Simulation summary

When Ca3Rh2Pt2Ge4 in Immm is calculated with r2SCAN meta-GGA, the closest Ge–Ge contact distance is 2.42 Å, the first-neighbor distance r(Pt–Ge) is 2.44 Å, the first-neighbor distance r(Rh–Ge) is 2.44 Å, the first-neighbor distance r(Ca–Pt) is 3.17 Å and the first-neighbor distance r(Ca–Ge) is 3.18 Å. When Ba3SrY2Sb2O12 in R3 is calculated with r2SCAN meta-GGA, the first-neighbor distance r(Sb–O) is 1.99 Å, the first-neighbor distance r(Y–O) is 2.22 Å, the first-neighbor distance r(Sr–O) is 2.66 Å and the first-neighbor distance r(Ba–O) is 2.76 Å. When Li6TeO6 in R-3 is calculated with r2SCAN meta-GGA, the first-neighbor distance r(Te–O) is 1.93 Å and the first-neighbor distance r(Li–O) is 1.94 Å. When Fe2Rh6B in Fm-3m is calculated with r2SCAN meta-GGA, the first-neighbor distance r(Rh–B) is 2.01 Å and the first-neighbor distance r(Fe–Rh) is 2.75 Å. When CrOBr in Pmmn is calculated with r2SCAN+U+rVV10, the first-neighbor distance r(Cr–O) is 1.98 Å and the first-neighbor distance r(Cr–Br) is 2.47 Å. When K3GaS3 in P21/c is calculated with r2SCAN+rVV10, the first-neighbor distance r(Ga–S) is 2.24 Å and the first-neighbor distance r(K–S) is 3.09 Å. When Ti3Mo3Sb2 in R32 is calculated with r2SCAN meta-GGA, the first-neighbor distance r(Ti–Mo) is 2.55 Å and the first-neighbor distance r(Ti–Sb) is 2.83 Å. We ran r2SCAN meta-GGA on AgZn3Ga4 in C2/m and found that its first-neighbor distance r(Zn–Ga) is 2.65 Å and its first-neighbor distance r(Ag–Zn) is 2.69 Å. When Ca6PdPt5 in Cmmm is calculated with r2SCAN meta-GGA, the first-neighbor distance r(Ca–Pt) is 2.98 Å and the first-neighbor distance r(Ca–Pd) is 3.02 Å. We ran r2SCAN meta-GGA on Ti2Mo3Si4 in Pnma and found that its first-neighbor distance r(Mo–Si) is 2.43 Å, its closest Si–Si contact distance is 2.43 Å and its first-neighbor distance r(Ti–Si) is 2.63 Å. When NaPb2LaCl8 in P2/m is calculated with r2SCAN+rVV10, the first-neighbor distance r(Na–Cl) is 2.78 Å, the first-neighbor distance r(La–Cl) is 2.79 Å and the first-neighbor distance r(Pb–Cl) is 2.80 Å. When RbNaMnCl6 in P312 is calculated with r2SCAN+U+rVV10, the first-neighbor distance r(Mn–Cl) is 2.29 Å, the first-neighbor distance r(Na–Cl) is 2.74 Å and the first-neighbor distance r(Rb–Cl) is 3.23 Å.